Calculations on CdGaBiSe (space group R3m) with PBEsol yield a formation energy of -0.24 eV/atom.
With r²SCAN+U, we obtain for SrNi2(AsO4)2·2H2O (space group No. 12) a ΔE_hull of 0.0 meV atom⁻¹ and a density ρ of 4.41 g/cm3.
Calculations on CoGa2 (space group No. 70) with r2SCAN yield a bare intraband plasma frequency ħω_p of 3.90 eV, a minimum unscreened plasma energy over polarizations of 3.32 eV, a lowest plasmon excitation energy of 15.70 eV, a solar absorptance of an opaque sample of 48 %, a visible light transmittance of a 10 nm film of 36 % and a spectral width of the indefinite-permittivity range of 0.00 eV.
With r²SCAN+rVV10 with HSE06 band edges, we obtain for lithium on the mercury site (LiHg) in stannite Cu2HgSiTe4 (defect formation energy minimized over growth conditions) an E_form (EF at midgap) of 0.08 eV.